At the DFT (r2SCAN) level, Sr3IrGe3 (space group Cmcm) shows a real part of the dielectric function at 633 nm of 5.2 and an optical dielectric constant (imaginary part, 633 nm) of 15. At the DFT (r2SCAN) level, BaLa5S8 (space group I-4) shows a dNN(La–S) of 2.91 Å and a dNN(Ba–S) of 3.08 Å. At the r2SCAN+rVV10 level, RbCeMnTe3 (space group Cmcm) shows a CBM effective mass of 29.00 m0. According to AFQMC, lead(IV) sulfide (space group Pnnm) has an E_coh per atom of 3.420 eV atom⁻¹. At the DFT (r2SCAN) level, Ti5TaAl2 (space group Pbam) shows a N(EF) including spin-orbit coupling of 0.77 per eV per atom and an atomization energy per atom with SOC of 4.99 eV atom⁻¹. At the r2SCAN+U level, NaCr2Cl6 (space group C2/m) shows a calculated band gap of 0.06 eV. According to hybrid DFT (HSE06), Sr8CoFe7O24 (space group Pm-3m) has a calculated band gap of 0.00 eV. According to DFT (r2SCAN), SrZn2As2 (space group P-3m1) has a cv at 298 K of 0.325 J/(g K). According to DFT (r2SCAN), CuMgScS3 (space group P21/m) has a bulk-to-shear modulus ratio of 3.35, a longitudinal acoustic velocity of 5.35 km s⁻¹, a shear sound velocity of 2.47 km s⁻¹, a mean acoustic wave velocity of 2.79 km s⁻¹, a TD of 317 K and a minimum lattice thermal conductivity of 0.84 W m⁻¹ K⁻¹. At the DFT (r2SCAN) level, SrMgSi2O6 (space group C2/c) shows an electron DOS effective mass of 0.48 m0, an effective density of states for electrons at T = 300 K of 8.4e+18 per cm³, a CB1–CB2 separation of 2.21 eV, a hole effective mass mh* of 5.3 m0, a valence-band density-of-states effective mass of 12 m0 and an effective density of states for holes at T = 300 K of 9.8e+20 per cm³. At the WC level, Li5PTe (space group P4/mmm) (on the lattice of Li5PSe) shows a direction-averaged hole mass mh (harmonic mean) of 0.429 m0. According to DFT (r2SCAN), TiFeGe (space group Pnma) (remark: metallic, and in good metals electrons carry most of the heat) has a bulk-to-shear modulus ratio of 1.81, a longitudinal acoustic velocity of 6.01 km s⁻¹, a shear sound velocity of 3.39 km s⁻¹, a mean acoustic wave velocity of 3.77 km s⁻¹, a TD of 463 K and a minimum lattice thermal conductivity of 1.2 W m⁻¹ K⁻¹. At the hybrid DFT (HSE06) level, Mo2Ge (space group P-31m) shows a DOS near EF (about ±0.4 eV) of 0.400 states/eV per atom. According to DFT (r2SCAN), a random solid solution of Nb2Al0.5In0.5C (space group P63/mmc) has a formation enthalpy of -0.55 eV atom⁻¹. According to DFT (r2SCAN), Sc4Ni2RhGa (space group R-3m) has an electric field gradient (EFG) Vzz at gallium nuclei of -0.80 ×10²¹ V/m², an EFG asymmetry (Ga) of 0.00, a Ga quadrupolar coupling magnitude of 3.29 MHz and a highest-frequency Ga NQR line of 1.64 MHz. At the r2SCAN+rVV10 level, Mg2HgTe3 (space group Cc) (at 300 K) shows a 100 × F_cubic/F_harmonic at classical thermal displacements of 25 and a percentage share of four-phonon interactions in the scattering of heat-conducting phonons of 26. At the PET-OMat-S (machine-learned potential) level, Sr2ZnGe3 (space group Cm) shows a GH of 19.46 GPa, a VRH Young's modulus of 49.34 GPa, a Poisson's ratio (Hill) of 0.268, a longitudinal sound velocity vl (polycrystalline) of 3.457 km s⁻¹, an isotropic aggregate VS of 1.947 km s⁻¹ and a θD from elastic constants of 221.4 K. According to DFT (PBEsol), Ni3Pd5Cu4 (space group P4/mmm) has a theoretical density of 10.63 g cm⁻³, an energy above the convex hull of competing phases of 30 meV/atom and a density of states at the Fermi energy of 0.77 per eV per atom. At the hybrid DFT (HSE06) level, a (001) slab of Sr2NdSbO6 (space group P21/c) (top layer O, then 2 Sr, from the bulk band edges) (remark: 4f levels left out) shows a surface electron affinity of -0.25 eV. According to HISS, MnFeCo16 (space group C2/m) has a DOS near EF (about ±0.4 eV) of 0.172 states/eV per atom, a spin polarization ratio near the Fermi energy of 11.84 % and a largest local spin magnetic moment μ_spin of 3.979 μB. At the DFT (r2SCAN) level, weberite (Na2MgAlF7) shows a modulus of rigidity of 45.2 GPa, a modulus of elasticity in tension of 112 GPa, a Poisson's ratio σ of 0.24, a theoretical density of 2.99 g cm⁻³, a bulk modulus (K) of 71.2 GPa and an elastic anisotropy (universal index) of 0.12. Experimentally, Na2MgAlF7 (Imma) has a density of 2.96 g/cm³ (weberite). At the DFT (r2SCAN) level, WB6 (space group Pmm2) shows a formation enthalpy of -0.06 eV atom⁻¹. At the r2SCAN+U level, SrCo3(PO4)3 (space group Imma) shows an rms vibrational amplitude of P in the a direction at 298 K of 0.066 Å, a root-mean-square displacement of phosphorus atoms along b at 298 K of 0.063 Å, a u_rms of P along c at 298 K of 0.063 Å, an rms vibrational amplitude of O in the a direction at 298 K of 0.086 Å, a root-mean-square displacement of oxygen atoms along b at 298 K of 0.081 Å and a u_rms of O along c at 298 K of 0.082 Å. According to DFT (r2SCAN), actinium oxybromide (space group P4/nmm) has a vibrational contribution to the free energy at 50 K of 34 meV/atom, a vibrational contribution to the free energy at 100 K of 29 meV/atom, a vibrational contribution to the free energy at 200 K of 8 meV/atom, a vibrational contribution to the free energy at 298 K of -24 meV/atom, a vibrational contribution to the free energy at 600 K of -162 meV/atom and a vibrational contribution to the free energy at 1000 K of -404 meV/atom.